First-principles data

La4Zr3ScBi2Sb2 (C2, monoclinic) by HSEsol => cell volume V 672.4 Å³, number of atoms in the cell 24, volume per atom 28.02 Å³
Co2Ge (P-62m, hexagonal) by PBEsol => cell volume V 102.1 Å³, number of formula units Z 3, volume per atom 11.34 Å³
Hf8Tl2Al2N5 (P-3m1, trigonal) by PBEsol => cell volume V (17 atoms) 261.8 Å³
YSbSe (P4/nmm) by r2SCAN => cell volume V 152.5 Å³, number of formula units Z 2
La8IrRuZn6 (Cmmm, orthorhombic) by r2SCAN => cell volume V 810.1 Å³, number of atoms in the cell 32
NaCl-type CdSe by PBE => cell volume V (8 atoms) 188.0 Å³
Mn4NiPd5Cu2 (I4/mmm, tetragonal) by PBEsol => cell volume V 323.7 Å³, number of formula units Z 2, volume per atom 13.49 Å³
TmPO4 (I41/amd) by r2SCAN => cell volume V (24 atoms) 275.3 Å³
Y3In2N5 (Immm, orthorhombic) by PBEsol => cell volume V 273.8 Å³, number of atoms in the cell 20
Ti4RuCu3 (Pmm2, orthorhombic) by PBEsol => cell volume V 112.0 Å³, number of atoms in the cell 8
Hf2ZrTaSi8 (C222, orthorhombic) by PBE => cell volume V (Z = 2) 380.7 Å³
Mg2Pb (Fm-3m) by vdW-DF-cx => cell volume V 322.6 Å³, number of formula units Z 4
B2 LaSb by SCAN+rVV10 => cell volume V 61.29 Å³, number of atoms in the cell 2
Pd6CuAl2 (Fmmm, orthorhombic) by r²SCAN+rVV10 => cell volume V (Z = 4) 502.0 Å³
LiPd3 (Pm-3m) by r2SCAN => cell volume V 56.92 Å³, number of atoms in the cell 4
CdSn2I6 (C2/m, monoclinic) by r²SCAN+D3(BJ) => cell volume V (18 atoms) 715.2 Å³
MgY2NiLi (Cmmm) by PBEsol => cell volume V 450.7 Å³, number of atoms in the cell 20
ScIrSn (F-43m, cubic) by r²SCAN+rVV10 => cell volume V 252.2 Å³, number of atoms in the cell 12
SnSiGe2 (R3m, rhombohedral) by r2SCAN => cell volume V (hexagonal axes) 298.6 Å³, number of formula units Z 3, volume per atom 24.88 Å³
Ti3Ni2AgAl15 (Cm, monoclinic) by PBEsol => cell volume V 652.1 Å³, number of formula units Z 2
Ti5CuNi2 (I4/mmm) by PBEsol => cell volume V (Z = 2) 223.0 Å³
rock-salt BP by PBEsol => cell volume V (Z = 4) 79.13 Å³
FrCs3Pt2H4 (Amm2) by PBEsol => cell volume V 503.3 Å³, number of atoms in the cell 20, volume per atom 25.17 Å³
MgHgZn (P6_3/mmc, hexagonal) by r2SCAN => cell volume V (6 atoms) 113.6 Å³, volume per atom 18.93 Å³
Lu3O4F (C2/m, monoclinic) by r2SCAN => cell volume V (96 atoms) 1222 Å³
RuRh (C2/m) by PET-MAD-S 1.6 (machine-learned potential) => cell volume V (Z = 4) 108.5 Å³
Pt3Se8 (R-3, rhombohedral) by PBEsol => cell volume V (hexagonal axes, 33 atoms) 639.2 Å³
ZrTaC2 (Fd-3m, cubic) by PBE => cell volume V 771.2 Å³, number of formula units Z 16
RuRh2NiAl4 (Amm2, orthorhombic) by PBEsol => cell volume V 204.9 Å³, number of atoms in the cell 16
MgZnTe2 (R-3m) by LDA => cell volume V (hexagonal axes, 12 atoms) 290.1 Å³
MnSbSe (P2_1/c, monoclinic) by r2SCAN => cell volume V 286.8 Å³, number of formula units Z 4
PtTiF4 (P-1, triclinic) by r²SCAN+U => cell volume V 927.4 Å³, number of atoms in the cell 72